[DFT-r2SCAN] glassy Al₂O₃-SiO₂-Sc₂O₃ (34.7 mol% SiO₂ and 13.2 mol% Sc₂O₃, balance Al₂O₃) (remark: a learned potential made the glass): formation energy = -3.161 eV/atom
[r2SCAN+rVV10 with HSE06 band edges] MgSe₂Zn (space group Pna2₁), Al replacing Zn, growth conditions giving the lowest defect formation energy: formation energy with Fermi level in mid gap = -0.33 eV
[r2SCAN+rVV10] Ga₂MgTe₄ (space group I-4), calculated at 600 K: median free path (heat carriers) = 38 nm, median speed (heat carriers) = 1.7 km/s, median lifetime (heat carriers) = 19 ps
[DFT-HSE06] TlCaLaCl6 (space group P-31c): calculated least direct gap = 5.46 eV, calculated band gap with spin-orbit coupling = 5.08 eV, calculated least direct gap with spin-orbit coupling = 5.08 eV
[r2SCAN+rVV10] vertical phosphorene/BiI₃ heterostructure of monolayers: binding energy = 12.84 meV/Å², spacing = 3.637 Å, interface dipole = 0.052 eV
[DFT-r2SCAN] S₃Sc₄Se (space group Cmmm): electron phonon coupling lambda = 0.53, three lowest branches share of lambda = 23 %, superconducting temperature = 1.9 K, superconducting temperature anisotropic = 2.3 K, superconducting temperature by McMillan's formula = 2.1 K, superconducting temperature by Allen and Dynes formula = 2.1 K
[DFT-r2SCAN] K₆MgO₄ (space group P6₃mc): field gradient Vzz (Mg) = -0.23 ×10²¹ V/m², field gradient's asymmetry (Mg) = 0.00, quadrupole coupling size (Mg) = 1.09 MHz, highest NQR line (Mg) = 0.328 MHz
[DFT-r2SCAN] Cu₃Pd₂Y₂ (space group C2/m): interband ε2 (0.5 eV) = 78, interband ε2 (0.75 eV) = 57, interband ε2 (1 eV) = 46, interband ε2 (1.25 eV) = 30, interband ε2 (1.5 eV) = 21, interband ε2 (2 eV) = 12
[DFT-HSE06] LaRuRh (space group Imma): lowest optical phonon at the zone centre (negative if imaginary) = 86.31 cm⁻¹
[DFT-r2SCAN] Ca₃MgO₄ (space group P4/mmm): shear modulus = 86.7 GPa, Young's modulus = 210 GPa, Poisson ratio = 0.21, density = 3.37 g/cm³, hydrostatic bulk modulus = 122 GPa, universal anisotropy index = 0.00
[DFT-r2SCAN] Co₂Se₆Ta₉ (space group P-62m): electrons per atom (filled shells, Co 3d) = 7.7, band centre from the Fermi level (filled shells, Co 3d) = -2.82 eV, electrons per atom (filled shells, Ta 5d) = 4.0, band centre from the Fermi level (filled shells, Ta 5d) = -2.91 eV, electrons per atom (filled shells, Se 4p) = 4.4, band centre from the Fermi level (filled shells, Se 4p) = -4.71 eV
[r2SCAN+rVV10] BiSe₆Sn₃ (space group P2₁/m): volume = 27.5 Å³/atom
[r2SCAN+rVV10] glassy Se₆₂Ge₂₄Te₁₄ (remark: a learned potential made the glass): mean Born charge (Ge) = 2.41 e, mean Born charge (Se) = -1.03 e, mean Born charge (Te) = 0.43 e
[r2SCAN+rVV10 with HSE06 band edges] C₆H₅Cl₂NaO₄S (space group P2₁/c), H monovacancy, 4e (0.26, 0.67, 0.75): unpaired electrons (charge 0) = 1, unpaired electrons (charge -1) = 0.00
[DFT-r2SCAN] La₂O₄Zn (space group Pnma): rms displacement along one axis at 298 K (La) = 0.076 Å, rms displacement along one axis at 298 K (Zn) = 0.096 Å, rms displacement along one axis at 298 K (O) = 0.095 Å
[DFT-r2SCAN] Al₂GeS (space group I-42d): rms displacement along one axis at 0 K (Al) = 0.054 Å, rms displacement along one axis at 0 K (Ge) = 0.043 Å, rms displacement along one axis at 0 K (S) = 0.051 Å